We ran PBEsol+DMFT at 600 K with a fixed double counting on ScV2Pd4Sb4 in I-42m (double counting: fixed, bands: pbesol, kelvin: 600) and found that its magnetic-ion contribution to the states at the poorer edge of the DMFT gap (0 if there is no gap or a wide band sets it) is 0.00 %.

When Sr3O2Cl2 in C2/m is calculated with r2SCAN+rVV10, the b-axis hole effective mass is 3.3 m_0 and the hole effective mass mh* at 28° from the (001) normal is 8.2 m_0.